When electrons in fergusonite SmNbO4 is calculated with r²SCAN+SOC, the thermopower at 900 K for a doping level of 1e+18 cm⁻³ is -794 μV/K, the thermopower at 900 K for a doping level of 1e+19 cm⁻³ is -596 μV/K, the thermopower at 900 K for a doping level of 1e+20 cm⁻³ is -398 μV/K and the thermopower at 900 K for a doping level of 1e+21 cm⁻³ is -205 μV/K.
When holes in monoclinic Ba2GaSnP (space group P21/m, #11) is calculated with HSE06+SOC, the thermopower at 900 K for a doping level of 1e+18 cm⁻³ is 63 μV/K, the thermopower at 900 K for a doping level of 1e+19 cm⁻³ is 105 μV/K, the thermopower at 900 K for a doping level of 1e+20 cm⁻³ is 154 μV/K and the thermopower at 900 K for a doping level of 1e+21 cm⁻³ is 53 μV/K.
When holes in orthorhombic BaGa2O4 (space group Ama2, #40) is calculated with r²SCAN+SOC, the thermopower at 900 K for a doping level of 1e+18 cm⁻³ is 846 μV/K, the thermopower at 900 K for a doping level of 1e+19 cm⁻³ is 648 μV/K, the thermopower at 900 K for a doping level of 1e+20 cm⁻³ is 450 μV/K and the thermopower at 900 K for a doping level of 1e+21 cm⁻³ is 254 μV/K.
We ran r²SCAN+SOC on holes in ZnSc2S4 (space group Fd-3m) (remark: The undoped crystal's own electrons and holes change the coefficient by 10 μV/K or more up to 10¹⁸ per cm³ at 900 K, and the second set's often at heavier doping and lower temperature too. Those values hang on the gap, and on giving electrons and holes the same relaxation time. r2SCAN usually makes a gap too narrow. HSE06 gives these bands a gap of 1.53 eV) and found that its thermopower at 900 K for a doping level of 1e+18 cm⁻³ is 542 μV/K, its thermopower at 900 K for a doping level of 1e+19 cm⁻³ is 509 μV/K, its thermopower at 900 K for a doping level of 1e+20 cm⁻³ is 316 μV/K and its thermopower at 900 K for a doping level of 1e+21 cm⁻³ is 140 μV/K.
We ran HSE06+SOC on holes in monoclinic Sr8PtSi2O14 (space group C2, #5) (remark: The holes are so heavy that they may hop rather than move in bands, which the calculation assumes) and found that its thermopower at 900 K for a doping level of 1e+18 cm⁻³ is 744 μV/K, its thermopower at 900 K for a doping level of 1e+19 cm⁻³ is 545 μV/K, its thermopower at 900 K for a doping level of 1e+20 cm⁻³ is 345 μV/K and its thermopower at 900 K for a doping level of 1e+21 cm⁻³ is 132 μV/K.
When electrons in monoclinic Tl2PbZrS4 (space group C2/c, #15) is calculated with r²SCAN+SOC (remark: The undoped crystal's own electrons and holes change the coefficient by 10 μV/K or more up to 10¹⁸ per cm³ at 900 K, and the second set's often at heavier doping and lower temperature too. Those values hang on the gap, and on giving electrons and holes the same relaxation time. r2SCAN usually makes a gap too narrow. HSE06 gives these bands a gap of 1.19 eV), the thermopower at 900 K for a doping level of 1e+18 cm⁻³ is -511 μV/K, the thermopower at 900 K for a doping level of 1e+19 cm⁻³ is -331 μV/K, the thermopower at 900 K for a doping level of 1e+20 cm⁻³ is -160 μV/K and the thermopower at 900 K for a doping level of 1e+21 cm⁻³ is -56 μV/K.
We ran r²SCAN+SOC on electrons in ilmenite-type ZnTiO3 (space group R-3, #148) and found that its thermopower at 900 K for a doping level of 1e+18 cm⁻³ is -877 μV/K, its thermopower at 900 K for a doping level of 1e+19 cm⁻³ is -679 μV/K, its thermopower at 900 K for a doping level of 1e+20 cm⁻³ is -480 μV/K and its thermopower at 900 K for a doping level of 1e+21 cm⁻³ is -281 μV/K.
We ran HSE06+SOC on holes in tetragonal NbP (space group I41md, #109) and found that its thermopower at 900 K for a doping level of 1e+18 cm⁻³ is -9 μV/K, its thermopower at 900 K for a doping level of 1e+19 cm⁻³ is -6 μV/K, its thermopower at 900 K for a doping level of 1e+20 cm⁻³ is 16 μV/K and its thermopower at 900 K for a doping level of 1e+21 cm⁻³ is 69 μV/K.
When electrons in monoclinic C4H14CdCl4N2 (space group P21/c, #14) is calculated with r²SCAN+SOC, the thermopower at 900 K for a doping level of 1e+18 cm⁻³ is -623 μV/K, the thermopower at 900 K for a doping level of 1e+19 cm⁻³ is -425 μV/K, the thermopower at 900 K for a doping level of 1e+20 cm⁻³ is -230 μV/K and the thermopower at 900 K for a doping level of 1e+21 cm⁻³ is -58 μV/K.
We ran HSE06 on electrons in tetragonal HoSF (space group P4/nmm, #129) and found that its thermopower at 900 K for a doping level of 1e+18 cm⁻³ is -520 μV/K, its thermopower at 900 K for a doping level of 1e+19 cm⁻³ is -324 μV/K and its thermopower at 900 K for a doping level of 1e+20 cm⁻³ is -144 μV/K.
When holes in monoclinic Sr2Bi2O5 (space group P21/m, #11) is calculated with r²SCAN+SOC, the thermopower at 900 K for a doping level of 1e+18 cm⁻³ is 762 μV/K, the thermopower at 900 K for a doping level of 1e+19 cm⁻³ is 564 μV/K, the thermopower at 900 K for a doping level of 1e+20 cm⁻³ is 366 μV/K and the thermopower at 900 K for a doping level of 1e+21 cm⁻³ is 172 μV/K.
When electrons in monoclinic Bi2O3 (space group P21/c, #14) is calculated with r²SCAN+SOC, the thermopower at 900 K for a doping level of 1e+18 cm⁻³ is -739 μV/K, the thermopower at 900 K for a doping level of 1e+19 cm⁻³ is -541 μV/K, the thermopower at 900 K for a doping level of 1e+20 cm⁻³ is -343 μV/K and the thermopower at 900 K for a doping level of 1e+21 cm⁻³ is -145 μV/K.
We ran HSE06+SOC on electrons in Ba2InNbO6 (space group Fm-3m) and found that its thermopower at 900 K for a doping level of 1e+18 cm⁻³ is -851 μV/K, its thermopower at 900 K for a doping level of 1e+19 cm⁻³ is -652 μV/K, its thermopower at 900 K for a doping level of 1e+20 cm⁻³ is -454 μV/K and its thermopower at 900 K for a doping level of 1e+21 cm⁻³ is -257 μV/K.
We ran r²SCAN+SOC on electrons in monoclinic Tm(OH)2Cl (space group P21/m, #11) and found that its thermopower at 900 K for a doping level of 1e+18 cm⁻³ is -655 μV/K, its thermopower at 900 K for a doping level of 1e+19 cm⁻³ is -457 μV/K, its thermopower at 900 K for a doping level of 1e+20 cm⁻³ is -264 μV/K and its thermopower at 900 K for a doping level of 1e+21 cm⁻³ is -104 μV/K.
When electrons in Zr3O3N2 (space group Cmcm) is calculated with r²SCAN+SOC, the thermopower at 900 K for a doping level of 1e+18 cm⁻³ is -718 μV/K, the thermopower at 900 K for a doping level of 1e+19 cm⁻³ is -520 μV/K, the thermopower at 900 K for a doping level of 1e+20 cm⁻³ is -324 μV/K and the thermopower at 900 K for a doping level of 1e+21 cm⁻³ is -141 μV/K.
When holes in monoclinic AgZnGaS3 (space group Cm, #8) is calculated with HSE06+SOC, the thermopower at 900 K for a doping level of 1e+18 cm⁻³ is 704 μV/K, the thermopower at 900 K for a doping level of 1e+19 cm⁻³ is 506 μV/K, the thermopower at 900 K for a doping level of 1e+20 cm⁻³ is 308 μV/K and the thermopower at 900 K for a doping level of 1e+21 cm⁻³ is 116 μV/K.
We ran HSE06+SOC on electrons in hexagonal Bi3(TeO6)(BO3) (space group P63, #173) and found that its thermopower at 900 K for a doping level of 1e+18 cm⁻³ is -640 μV/K, its thermopower at 900 K for a doping level of 1e+19 cm⁻³ is -442 μV/K, its thermopower at 900 K for a doping level of 1e+20 cm⁻³ is -247 μV/K and its thermopower at 900 K for a doping level of 1e+21 cm⁻³ is -72 μV/K.
When holes in tetragonal MgZnSnSe4 (space group I-4, #82) is calculated with r²SCAN+SOC, the thermopower at 900 K for a doping level of 1e+18 cm⁻³ is 726 μV/K, the thermopower at 900 K for a doping level of 1e+19 cm⁻³ is 528 μV/K, the thermopower at 900 K for a doping level of 1e+20 cm⁻³ is 334 μV/K and the thermopower at 900 K for a doping level of 1e+21 cm⁻³ is 162 μV/K.
We ran HSE06+SOC on electrons in tetragonal Ag5(PO4)Te (space group P4/nmm, #129) and found that its thermopower at 900 K for a doping level of 1e+18 cm⁻³ is -497 μV/K, its thermopower at 900 K for a doping level of 1e+19 cm⁻³ is -303 μV/K and its thermopower at 900 K for a doping level of 1e+20 cm⁻³ is -133 μV/K.
When electrons in hexagonal Sr4Ta2O9 (space group P63/m, #176) is calculated with HSE06+SOC, the thermopower at 900 K for a doping level of 1e+18 cm⁻³ is -645 μV/K, the thermopower at 900 K for a doping level of 1e+19 cm⁻³ is -447 μV/K, the thermopower at 900 K for a doping level of 1e+20 cm⁻³ is -256 μV/K and the thermopower at 900 K for a doping level of 1e+21 cm⁻³ is -100 μV/K.
When electrons in trigonal CaBiSbO6 (space group P-31c, #163) is calculated with HSE06+SOC, the thermopower at 900 K for a doping level of 1e+18 cm⁻³ is -543 μV/K, the thermopower at 900 K for a doping level of 1e+19 cm⁻³ is -347 μV/K and the thermopower at 900 K for a doping level of 1e+20 cm⁻³ is -165 μV/K.
When electrons in trigonal Li3PrBi2 (space group P-3m1, #164) is calculated with HSE06, the thermopower at 900 K for a doping level of 1e+18 cm⁻³ is -4 μV/K, the thermopower at 900 K for a doping level of 1e+19 cm⁻³ is -16 μV/K, the thermopower at 900 K for a doping level of 1e+20 cm⁻³ is -111 μV/K and the thermopower at 900 K for a doping level of 1e+21 cm⁻³ is -108 μV/K.
We ran HSE06+SOC on electrons in cubic In7GeIrO8 (space group F-43m, #216) and found that its thermopower at 900 K for a doping level of 1e+18 cm⁻³ is -409 μV/K, its thermopower at 900 K for a doping level of 1e+19 cm⁻³ is -220 μV/K and its thermopower at 900 K for a doping level of 1e+20 cm⁻³ is -79 μV/K.
When electrons in cubic BaLaMgTaO6 (space group F-43m, #216) is calculated with r²SCAN+SOC (remark: The electrons are so heavy that they may hop rather than move in bands, which the calculation assumes), the thermopower at 900 K for a doping level of 1e+18 cm⁻³ is -925 μV/K, the thermopower at 900 K for a doping level of 1e+19 cm⁻³ is -727 μV/K, the thermopower at 900 K for a doping level of 1e+20 cm⁻³ is -529 μV/K and the thermopower at 900 K for a doping level of 1e+21 cm⁻³ is -330 μV/K.
We ran r²SCAN+SOC on electrons in Pt3Bi2S2 (space group I213) (remark: The undoped crystal's own electrons and holes change the coefficient by 10 μV/K or more up to 10²¹ per cm³ at 300 K, up to 10²¹ at 600 K and up to 10²¹ at 900 K, and the second set's often at heavier doping and lower temperature too. Those values hang on the overlap, and on giving electrons and holes the same relaxation time. r2SCAN can close a real gap) and found that its thermopower at 900 K for a doping level of 1e+18 cm⁻³ is -13 μV/K, its thermopower at 900 K for a doping level of 1e+19 cm⁻³ is -13 μV/K, its thermopower at 900 K for a doping level of 1e+20 cm⁻³ is -13 μV/K and its thermopower at 900 K for a doping level of 1e+21 cm⁻³ is -8 μV/K.
When holes in orthorhombic SrMgH4 (space group Cmc21, #36) is calculated with r²SCAN+SOC, the thermopower at 900 K for a doping level of 1e+18 cm⁻³ is 658 μV/K, the thermopower at 900 K for a doping level of 1e+19 cm⁻³ is 461 μV/K, the thermopower at 900 K for a doping level of 1e+20 cm⁻³ is 272 μV/K and the thermopower at 900 K for a doping level of 1e+21 cm⁻³ is 124 μV/K.
When holes in monoclinic BaCa4Te5 (space group C2/m, #12) is calculated with r²SCAN+SOC, the thermopower at 900 K for a doping level of 1e+19 cm⁻³ is 407 μV/K, the thermopower at 900 K for a doping level of 1e+20 cm⁻³ is 217 μV/K and the thermopower at 900 K for a doping level of 1e+21 cm⁻³ is 68 μV/K.
When holes in δ′-SrSiO3 (space group P21/c) is calculated with HSE06+SOC (remark: The holes are so heavy that they may hop rather than move in bands, which the calculation assumes), the thermopower at 900 K for a doping level of 1e+18 cm⁻³ is 793 μV/K, the thermopower at 900 K for a doping level of 1e+19 cm⁻³ is 594 μV/K, the thermopower at 900 K for a doping level of 1e+20 cm⁻³ is 396 μV/K and the thermopower at 900 K for a doping level of 1e+21 cm⁻³ is 192 μV/K.
When holes in rocksalt AgF is calculated with r²SCAN+SOC (remark: The undoped crystal's own electrons and holes change the coefficient by 10 μV/K or more up to 10²¹ per cm³ at 300 K, up to 10²¹ at 600 K and up to 10²¹ at 900 K, and the second set's often at heavier doping and lower temperature too. Those values hang on the overlap, and on giving electrons and holes the same relaxation time. r2SCAN can close a real gap. HSE06 gives these bands a gap of 1.31 eV), the thermopower at 900 K for a doping level of 1e+18 cm⁻³ is 11 μV/K, the thermopower at 900 K for a doping level of 1e+19 cm⁻³ is 13 μV/K, the thermopower at 900 K for a doping level of 1e+20 cm⁻³ is 33 μV/K and the thermopower at 900 K for a doping level of 1e+21 cm⁻³ is 162 μV/K.
When electrons in tetragonal Sr5Ge3 (space group I4/mcm, #140) is calculated with r²SCAN+SOC (remark: The undoped crystal's own electrons and holes change the coefficient by 10 μV/K or more up to 10²⁰ per cm³ at 300 K, up to 10²¹ at 600 K and up to 10²¹ at 900 K, and the second set's often at heavier doping and lower temperature too. Those values, of which some even have their sign reversed, hang on the overlap, and on giving electrons and holes the same relaxation time. r2SCAN can close a real gap. HSE06 gives these bands no gap), the thermopower at 900 K for a doping level of 1e+18 cm⁻³ is -10 μV/K, the thermopower at 900 K for a doping level of 1e+19 cm⁻³ is -10 μV/K, the thermopower at 900 K for a doping level of 1e+20 cm⁻³ is -13 μV/K and the thermopower at 900 K for a doping level of 1e+21 cm⁻³ is -43 μV/K.
When electrons in Ag3AsO4 (space group C2/c) is calculated with r²SCAN+SOC (remark: The undoped crystal's own electrons and holes change the coefficient by 10 μV/K or more up to 10¹⁹ per cm³ at 600 K and up to 10¹⁹ at 900 K, and the second set's often at heavier doping and lower temperature too. Those values hang on the gap, and on giving electrons and holes the same relaxation time. r2SCAN usually makes a gap too narrow. HSE06 gives these bands a gap of 1.28 eV), the thermopower at 900 K for a doping level of 1e+18 cm⁻³ is -202 μV/K, the thermopower at 900 K for a doping level of 1e+19 cm⁻³ is -215 μV/K and the thermopower at 900 K for a doping level of 1e+20 cm⁻³ is -168 μV/K.
We ran HSE06+SOC on holes in triclinic Ba2(C3O3N3)(OCN) (space group P-1, #2) (remark: The holes are so heavy that they may hop rather than move in bands, which the calculation assumes) and found that its thermopower at 900 K for a doping level of 1e+18 cm⁻³ is 819 μV/K, its thermopower at 900 K for a doping level of 1e+19 cm⁻³ is 621 μV/K, its thermopower at 900 K for a doping level of 1e+20 cm⁻³ is 423 μV/K and its thermopower at 900 K for a doping level of 1e+21 cm⁻³ is 226 μV/K.